- LaInC (P4/nmm, tetragonal), constrained to the LaInO lattice: r2SCAN orientationally averaged unscreened plasma frequency 4.867 eV, in-plane Drude plasma frequency 5.823 eV, c-axis Drude plasma frequency 1.799 eV, product of resistivity and electron mean free path, averaged over directions 11.71 10⁻¹⁶ Ω m², product of resistivity and electron mean free path in the ab plane 8.421 10⁻¹⁶ Ω m², out-of-plane (c-axis) ρλ product 53.81 10⁻¹⁶ Ω m²
- Zn2InSb2 (P-3m1, trigonal): PBEsol orientationally averaged unscreened plasma frequency 4.729 eV, in-plane Drude plasma frequency 5.040 eV, c-axis Drude plasma frequency 4.037 eV, product of resistivity and electron mean free path, averaged over directions 19.23 10⁻¹⁶ Ω m², product of resistivity and electron mean free path in the ab plane 17.16 10⁻¹⁶ Ω m², out-of-plane (c-axis) ρλ product 25.34 10⁻¹⁶ Ω m²